DFT results

We ran PET-OMat-S (machine-learned potential) on La4Au3Li [Pmm2] and found that its unit cell volume (8 atoms) is 225.7 Å³ and its volume per atom is 28.22 Å³.
When Mg$_{4}$SnGeO$_{8}$ [F-43m] is calculated with SCAN0, the unit cell volume is 582.8 Å³ and the number of formula units Z is 4.
When Ni$_{4}$Zn$_{3}$Si$_{3}$ [Pm] is calculated with PBEsol, the unit cell volume is 125.5 Å³ and the number of formula units Z is 1.
When manganese dioxide [I4$_{1}$/amd] is calculated with PBE+D3(BJ) (remark: not the ground state), the unit cell volume is 124.9 Å³, the number of atoms in the cell is 12 and the volume per atom is 10.41 Å³.
When body-centered cubic gold is calculated with MACE-MPA-0 (machine-learned potential), the unit cell volume (2 atoms) is 36.42 Å³.
When Co3Pt [P-6m2] is calculated with PBEsol, the unit cell volume is 47.41 Å³ and the number of formula units Z is 1.
We ran PBE on CsBrF [I4/mmm] and found that its unit cell volume is 365.6 Å³ and its number of atoms in the cell is 12.
We ran PBEsol+D3(BJ) on GaSeCl [P2$_{1}$/m] and found that its unit cell volume is 142.4 Å³, its number of formula units Z is 2 and its volume per atom is 23.73 Å³.
When CaO3 [Aea2] is calculated with HSE06, the unit cell volume is 196.6 Å³ and the number of formula units Z is 4.
When Cs$_{3}$Cu$_{2}$F$_{7}$ [I4/mmm] is calculated with r2SCAN, the unit cell volume is 412.6 Å³ and the number of formula units Z is 2.
We ran PBEsol on YScIn$_{2}$N$_{4}$ [R-3m] and found that its unit cell volume (hexagonal axes) is 302.6 Å³ and its number of atoms in the cell is 24.
We ran HSE06 on Ba$_{2}$SnPoO$_{6}$ [Fm-3m] and found that its unit cell volume (Z = 4) is 619.6 Å³.
We ran PET-OMat-S (machine-learned potential) on SbAs$_{3}$ [R3m] and found that its unit cell volume (hexagonal axes) is 292.0 Å³ and its number of atoms in the cell is 12.
We ran r2SCAN+rVV10 on NbAsS$_{5}$ [R3m] and found that its unit cell volume (hexagonal axes) is 428.6 Å³ and its number of atoms in the cell is 21.
We ran HSE06 on TaW3Nb2 [Cmm2] and found that its unit cell volume is 201.1 Å³ and its number of atoms in the cell is 12.
We ran ωB97X on CuHg2AlSe4 [I-4] and found that its unit cell volume is 410.0 Å³ and its number of atoms in the cell is 16.